Computed values

| crystal | symmetry | functional | result | expt. |
|---|---|---|---|---|
| orthorhombic Sb₂O₃ | Pccn | DFT (r2SCAN) | calculated band gap 2.66 eV | optical gap 3.3 eV (orthorhombic) |
| triclinic NbS₂Cl₂ | P1̄ | r²SCAN+rVV10 | density 3.44 g/cm³; energy above competing phases -56 meV/atom; cohesive energy 4.39 eV/atom | NbS2Cl2 (monoclinic, C2/m): density 3.45 g/cm³ (X-ray density) |
| rhombohedral Sn₂BaO₃ | R3̄m | DFT (r2SCAN) | volume 23.2 Å³/atom | - |
| GaSe | C2/m | hybrid DFT (HSE06) | calculated least direct gap 2.24 eV | GaSe (phase not stated): smallest direct gap 2.13 eV (single crystal, 10 K, direct, at zone centre, n=1 exciton energy plus binding energy, excitonic reflection spectrum) |